When non-crystalline Al–La–Mg–O (16.4 at.% Al, 15.5 at.% La, 10.1 at.% Mg and 58 at.% O) is calculated with r²SCAN+rVV10 (remark: a learned potential made the glass; this method failed its lab check; its conductivities tend to be low), the harmonic (Allen-Feldman) thermal conductivity at 600 K is 0.999 W m⁻¹ K⁻¹.
We ran r2SCAN on ZrTaIr2 intermetallic (Pmma, no. 51) and found that its Vzz at the Zr nucleus is 4.65 ×10²¹ V/m², its zirconium electric field gradient (EFG) asymmetry parameter is 0.03, its Zr quadrupolar coupling constant CQ (absolute value) is 19.8 MHz, its highest zero-field quadrupole resonance frequency of the Zr nuclei is 5.94 MHz and its Vzz at the Ta nucleus is 4.31 ×10²¹ V/m².
We ran PET-OMat-S (machine-learned potential) on CaTi2Pt2 intermetallic (I4/mmm, no. 139) and found that its lowest zone-centre optic mode frequency (negative when imaginary) is 107.9 cm-1.
We ran r2SCAN on YMnAlS4 (Imma) and found that its Vzz at the Al nucleus is -0.70 ×10²¹ V/m², its aluminum electric field gradient (EFG) asymmetry parameter is 0.58, its Al quadrupolar coupling constant CQ (absolute value) is 2.49 MHz and its highest zero-field quadrupole resonance frequency of the Al nuclei is 0.706 MHz.
When Rb3LaSb2O8 (P-3m1, no. 164) is calculated with r2SCAN, the average Bader charge of Rb is 0.86 e, the average Bader charge of La is 2.23 e, the average Bader charge of Sb is 2.80 e and the average Bader charge of O is -1.30 e.
We ran r²SCAN+rVV10 on Pnma SrHfO3(010) on I4/m Ba2CaWO6(001) and found that its separation work is 2.81 J m⁻², its minimum atom–atom distance between film and substrate is 1.99 Å and its interfacial dipole shift is 1.63 eV.
When the lithium gold nitride Li10AuN3 (P-6m2, no. 187) is calculated with r2SCAN, the average atomic basin volume of lithium from Bader analysis is 3.6 Å3, the average atomic basin volume of gold from Bader analysis is 46.1 Å3 and the average atomic basin volume of nitrogen from Bader analysis is 31.4 Å3.
We ran HSE06 + SOC on hole transport in strontium calcium indium arsenide Sr2CaIn2As4 (C2/m, no. 12) and found that its (S²σ/τ)_max at T = 600 K subject to abs(S) ≥ 100 μV/K is 19 ×10¹⁰ W/(m K² s).
When CdSn2I6 (C2/m) (+1% uniaxial strain along [100], other dimensions held) is calculated with HISS, the computed band gap is 2.49 eV.
We ran HSE06 + SOC on holes in LaGaO3 (Pm-3m) and found that its Seebeck coefficient at 900 K and a carrier concentration of 1e+18 cm⁻³ is 936 μV K⁻¹, its Seebeck coefficient at 900 K and a carrier concentration of 1e+19 cm⁻³ is 738 μV K⁻¹, its Seebeck coefficient at 900 K and a carrier concentration of 1e+20 cm⁻³ is 540 μV K⁻¹ and its Seebeck coefficient at 900 K and a carrier concentration of 1e+21 cm⁻³ is 341 μV K⁻¹.
We ran r²SCAN+rVV10 on Te2SO7 (Pmn21) and found that its E_nonpolar − E_polar is 155 meV atom⁻¹.
When In2Al3GaAs4P2 (Cm, no. 8) (1 GPa) is calculated with evGW@r²SCAN, the computed band gap is 1.63 eV.